DFT results

- TiCuAl in P3m1, (11-20) surface plane, 4.2 Å thick: PBE average nearest-neighbor distance 2.558 angstrom, separation of the film's two opposite outermost atomic planes 2.845 angstrom, shortest nearest-neighbor distance 2.427 angstrom
- NaNO2 in Imm2, (010) biaxial strain, ε_∥ = +1%, ε_⊥ = 0: r2SCAN average nearest-neighbor distance 1.560 angstrom, minimum first-shell coordination distance d_min of Na 2.440 angstrom
- VB in Cmcm, on the lattice of TaB: PBEsol average nearest-neighbor distance 2.124 angstrom, avg. NN distance at the V site (7 neighbors) 2.412 angstrom
- CaAl2Si2 in P-3m1, at the lattice parameters of SrAl2Si2: PBEsol average nearest-neighbor distance 2.644 angstrom, avg. NN distance at the Ca site (6 neighbors) 3.105 angstrom
- A15 Mo3Al in Pm-3n, on the lattice of Mo3Ga: PBEsol average nearest-neighbor distance 2.528 angstrom, avg. NN distance at the Al site (12 neighbors) 2.746 angstrom
- SnGeSb4Te2Se6, atomically thin sheet: PBEsol average nearest-neighbor distance 2.825 angstrom, vertical height h between the lowest and highest atoms 10.56 angstrom, unit-cell edge length a 4.068 angstrom, b-axis length 7.066 angstrom, average distance d_avg from Te to the 3 nearest atoms 2.948 angstrom, average distance d_avg from Se to the 3 nearest atoms 2.833 angstrom
- Ru, (10-10)-cut slab, approx. thickness 12 Å, Fe instead of the outermost Ru: PBEsol average nearest-neighbor distance 2.574 angstrom, vertical height h between the lowest and highest atoms 9.651 angstrom, d_NN between a substituted site and the rest of the film 2.522 angstrom
- Ga3P2Sb in Imm2, at the lattice parameters of In3P2Sb: PBEsol average nearest-neighbor distance 2.569 angstrom, avg. NN distance at the Ga site (4 neighbors) 2.639 angstrom
- MoSTe in P3m1, atomically thin sheet, 2-layer-thick film: PBE+D3(BJ) average nearest-neighbor distance 2.515 angstrom, vertical height h between the lowest and highest atoms 9.822 angstrom, mean layer spacing 6.433 angstrom
- KSnP in P63/mmc, on the lattice of KZnP: r2SCAN average nearest-neighbor distance 2.715 angstrom, avg. NN distance at the Sn site (3 neighbors) 2.344 angstrom
- luzonite Cu3AsS4, at the lattice parameters of Cu3SbS4: PBEsol average nearest-neighbor distance 2.300 angstrom, avg. NN distance at the As site (4 neighbors) 2.339 angstrom
- W5Ti3 in R32, at the lattice parameters of W5Mo3: PBEsol average nearest-neighbor distance 2.581 angstrom, avg. NN distance at the Ti site (14 neighbors) 2.918 angstrom